Ca5Y (P2/m, monoclinic) / r2SCAN / N(E_F): 0.86 per eV per atom
HfCo4B4 (P42/n, tetragonal) / r2SCAN / per-atom electron population of the occupied Hf(5d) states: 2.9 / normalized first moment of the occupied Hf 5d projected density of states about E_F: -3.65 eV / per-atom electron population of the occupied Co(3d) states: 7.8 / normalized first moment of the occupied Co 3d projected density of states about E_F: -2.64 eV / per-atom electron population of the occupied B(2p) states: 2.7 / normalized first moment of the occupied B 2p projected density of states about E_F: -4.99 eV
SiI3At (Pmn21, orthorhombic) / r²SCAN+D3(BJ) / effective mass of electrons: 1.39 m0
Ag3RuO4 (P-1, triclinic) / r2SCAN / splitting between the top valence band and the next same-spin band: 0.03 eV
InGa2Al3N6 (P3m1, trigonal) / PBEsol / wavenumber of the lowest-lying optical phonon at the Brillouin zone centre (negative if imaginary): 65.55 cm-1 / one-third of the trace of the high-frequency dielectric tensor: 5.561 / long-wavelength refractive index n_∞ averaged over polarisation directions: 2.358
Sr4Ca4Mg (I4/mmm, tetragonal) / r2SCAN / interband contribution to ε_2 at 3 eV: 2.5 / interband contribution to ε_2 at 5 eV: 2.0
Ni2Mn3O8 (C2/m, monoclinic) / r²SCAN+U / C46: 3.0 GPa
Ba2Zn2P2O (C2/m, monoclinic) / HSE06 + SOC / relaxation-time-normalized electrical conductivity of the undoped crystal at 900 K: 0.00033 ×10¹⁸ per Ω m s
La4Cu6MnS10 (P-1) / HSEsol / calculated bandgap energy: 2.45 eV
ordered AgAlTe1.5Se0.5 (C2, monoclinic), Se_Al / r²SCAN+rVV10 with HSE06 band edges / E_ZPL (electron capture, initial charge 0): 1.22 eV / lattice reorganization energy λ (e⁻ capture, initial q = 0): 0.35 eV / mean phonon energy of the q → q − 1 electron-capture transition with q = 0: 20 meV / lower-bound estimate of the Huang–Rhys parameter S for electron trapping in charge state 0: 17.4 / classical electron capture barrier for charge state 0: 0.53 eV / emission peak energy for radiative electron capture in charge state 0: 0.86 eV
ordered CdTe0.8S0.2 (R3m, rhombohedral) / HSE06 + SOC / intrinsic a-axis conductivity per unit relaxation time (σ_a/τ) at T = 600 K: 0.00072 ×10¹⁸ per Ω m s / intrinsic a-axis conductivity per unit relaxation time (σ_a/τ) at T = 900 K: 0.019 ×10¹⁸ per Ω m s
YCoGa3Ge (Cmcm, orthorhombic) / r2SCAN / net magnetization: 0.00 μB per atom
NiRuIr3 (P21/m) / r2SCAN / plasma frequency ω_p: 3.99 eV / v_F,rms: 2.60 ×10⁵ m/s / electrical resistivity times electron MFP: 9.06 ×10⁻¹⁶ Ω m² / minimum unscreened plasma frequency: 3.45 eV / maximum Drude plasma frequency: 4.72 eV / resistivity scaling figure of merit ρλ for the best axis: 6.38 ×10⁻¹⁶ Ω m²
MgAl2TiO6 (R3, rhombohedral), [0001] axis strained by -3.6%, remaining dimensions unchanged / PBEsol (remark: without LO-TO splitting) / highest-frequency Γ mode without LO–TO splitting: 739 cm-1
RaEuAgS3 (C2/m, monoclinic) / HSE06 / calculated bandgap energy: 0.18 eV
SrSiVSbO8 (P3, trigonal) / HSE06 / effective mass of electrons: 0.76 m0